First-principles data

NdPdGe2 (space group Cmcm) by r2SCAN => electron–phonon mass-enhancement parameter λ 0.54, percentage of the electron-phonon coupling constant λ from the three lowest branches 23 %, Tc (superconducting, no 4f moments) 1.2 K, Tc (anisotropic gap, no 4f moments) 1.2 K, superconducting transition temperature from the McMillan equation without 4f moments 1.3 K, superconducting transition temperature from the Allen–Dynes equation without 4f moments 1.3 K
HfAu (space group P4/nmm) by PBEsol+SOC => electron–phonon mass-enhancement parameter λ 0.26, percentage of the electron-phonon coupling constant λ from the three lowest branches 39 %, superconducting transition temperature 0.00 K, anisotropic Tc 0.00 K, phonon-enhanced Sommerfeld coefficient 3.2 mJ/(K² mol of formula units), total DOS at the Fermi level (both spins) 0.53 per eV per atom